DFT results

Compound; Space group; System; Functional; Remark; Heat of solution ΔH_sol at the solubility limit [eV]; Change in volume on solute incorporation [Å³ per solute atom]
LaFe₉Si₄; No. 140; isolated Bi impurity; r²SCAN; it replaces Si; 3.14; 17.7